DFT results

At the r2SCAN level, Ta3W6Ti2Nb (Immm) shows a cell volume V of 396.4 Å³ and a number of atoms in the cell of 24. According to vdW-DF-cx, cubic strontium zirconate (Pm-3m) has a cell volume V (5 atoms) of 70.84 Å³ and a volume per atom of 14.17 Å³. According to r2SCAN, Sc2Zr2Ta7C9 (P-1) has a unit-cell volume (20 atoms) of 254.4 Å³ and a volume per atom of 12.72 Å³. At the r2SCAN level, La2RhIrGe2 (Pmc21) shows a cell volume of 249.1 Å³ and a number of atoms in the cell of 12. According to MACE-MPA-0 (machine-learned potential), RuAl2 (I4/mmm) has a volume of the unit cell of 82.72 Å³ and a number of formula units Z of 2. At the PET-OMat-S (machine-learned potential) level, AuScO2 (R-3m) shows a unit cell volume (hexagonal axes, 12 atoms) of 170.3 Å³. At the rev-vdW-DF2 level, GeTe3 (Pmm2) shows a volume of the conventional unit cell of 122.0 Å³, a number of formula units Z of 1 and a volume per atom of 30.51 Å³. According to PET-MAD-S 1.6 (machine-learned potential), Zn4STe3 (R3m) has a volume of the unit cell (hexagonal axes) of 629.5 Å³, a number of formula units Z of 3 and a volume per atom of 26.23 Å³. According to PBEsol, Rh5Pt4 (I4/mmm) has a unit cell volume of 254.9 Å³ and a number of formula units Z of 2. At the PBE level, Co4InP10 (R3m) shows a unit-cell volume (hexagonal axes) of 733.0 Å³, a number of atoms in the cell of 45 and a volume per atom of 16.29 Å³. According to r2SCAN+rVV10, CaSnP (P4/nmm) has a cell volume V (6 atoms) of 152.0 Å³ and a volume per atom of 25.33 Å³. At the PBE level, Lu3Pt3In2Sn (Amm2) shows a volume of the conventional unit cell of 381.0 Å³, a number of atoms in the cell of 18 and a volume per atom of 21.17 Å³. At the r2SCAN level, Li60BiTa11O60 (C2/m) shows a conventional cell volume (Z = 2) of 2577 Å³. At the r2SCAN level, La6Ir2Pt (P-31m) shows a conventional cell volume of 304.8 Å³ and a number of atoms in the cell of 9. At the r2SCAN level, In3Al2P2N2As (Pm) shows a unit cell volume (20 atoms) of 389.7 Å³ and a volume per atom of 19.48 Å³. According to r2SCAN+rVV10, YbBiCl6 (C2) has a volume of the conventional unit cell (16 atoms) of 477.0 Å³. At the r2SCAN+rVV10 level, gamma-Y2Si2O7 (P21/c) shows a unit cell volume of 281.6 Å³ and a number of atoms in the cell of 22. At the optB86b-vdW level, Ca3Hg2I6 (R-3m) shows a volume of the conventional unit cell (hexagonal axes) of 1310 Å³, a number of atoms in the cell of 33 and a volume per atom of 39.70 Å³. At the PET-OMAD-S (machine-learned potential) level, MgCdSeS (Pmm2) shows a unit-cell volume of 160.3 Å³, a number of formula units Z of 2 and a volume per atom of 20.04 Å³. At the PBEsol level, Pb3Ge2S2Se3 (R3m) shows a unit cell volume (hexagonal axes, 30 atoms) of 735.1 Å³. According to SevenNet-0+D3(BJ) (machine-learned potential), In2AlAs2Sb (Imm2) has a volume of the conventional unit cell (Z = 2) of 342.1 Å³. According to PBE, barium tantalum oxynitride (P3121) has a unit cell volume (Z = 3) of 212.8 Å³. At the r2SCAN+U+rVV10 level, mercury ferrite (Fd-3m) shows a unit cell volume of 677.0 Å³ and a number of atoms in the cell of 56. At the PBE level, NaAgClI (P4/mmm) shows a conventional cell volume (Z = 1) of 110.6 Å³. According to PBE+D3(BJ), B2NAs (Pmm2) has a unit cell volume (Z = 2) of 101.0 Å³. At the PBEsol level, BaCaS2 (R-3m) shows a unit cell volume (hexagonal axes) of 322.8 Å³ and a number of formula units Z of 3. According to GFN1-xTB (tight binding), AlGa5P6 (P31m) has a unit cell volume (12 atoms) of 267.8 Å³. According to PBE, NdThAs2S2 (P4mm) has a conventional cell volume (6 atoms) of 135.7 Å³. At the MS2 level, vanadium phosphide (I41md) shows a cell volume V of 106.2 Å³ and a number of atoms in the cell of 8. At the PET-OMAD-S (machine-learned potential) level, Si2CGe (R3m) shows a unit cell volume (hexagonal axes) of 180.2 Å³ and a number of atoms in the cell of 12. At the rev-vdW-DF2 level, Zn2In2S5 (R3m) shows a unit-cell volume (hexagonal axes, Z = 3) of 599.8 Å³. At the PBEsol level, TaTiRh2 (P4/mmm) shows a volume of the conventional unit cell of 60.58 Å³ and a number of atoms in the cell of 4.